Simulation summary

Task: estimate the SevenNet-0 (machine-learned potential) result for HfNiAgAl in F-43m, cubic.
Answer: conventional cell volume 260.4 Å³ and number of formula units Z 4

Q: What does GGA-PBEsol give for hafnium oxide (HfO2) in P6_222, hexagonal?
A: The conventional cell volume (9 atoms) is 218.8 Å³.

Q: What does GGA-PBEsol give for trimanganese silicide (Mn3Si) in Pm-3n, cubic?
A: The conventional cell volume (8 atoms) is 84.87 Å³.

Q: What does PET-MAD-S 1.6 (machine-learned potential) give for Nb5Ge in Cmmm?
A: The conventional cell volume (Z = 2) is 210.1 Å³.

Task: estimate the GGA-PBEsol result for La4Ni3PtO10 in P-1, triclinic (remark: doubtful).
Answer: conventional cell volume (Z = 1) 225.8 Å³

Task: estimate the GGA-PBEsol result for CoPtNiAl3 in Amm2, orthorhombic.
Answer: conventional cell volume 150.5 Å³, number of formula units Z 2 and volume per atom 12.54 Å³

Q: What does GGA-PBE give for InAl2Bi3 in I-4m2, tetragonal?
A: The conventional cell volume (12 atoms) is 426.3 Å³.

Q: What does SevenNet-0 (machine-learned potential) give for iron digermanide (FeGe2) in P4_2/mnm, tetragonal?
A: The conventional cell volume (Z = 2) is 100.4 Å³ and the volume per atom is 16.74 Å³.